Simulation summary

Task: estimate the HSE06 hybrid DFT result for the strontium titanium tantalum oxide Sr2TiTaO6 (space group No. 2).
Answer: theoretical smallest direct band-gap energy E_g,dir 1.57 eV and theoretical E_g^SOC 1.31 eV

Task: estimate the HSE06 hybrid DFT result for Tl2Cr2TeS6 (space group C2/m).
Answer: theoretical smallest direct band-gap energy E_g,dir 1.36 eV and theoretical E_g^SOC 0.94 eV

Task: estimate the HSE06 hybrid DFT result for Si3P2 (space group No. 12).
Answer: theoretical smallest direct band-gap energy E_g,dir 2.01 eV, density 2.13 g/cc and formation energy ΔE_cp relative to the most competing phases 32 meV atom⁻¹

Q: What does HSE06 hybrid DFT give for Li3C2Br (space group No. 8)?
A: The theoretical smallest direct band-gap energy E_g,dir is 5.25 eV.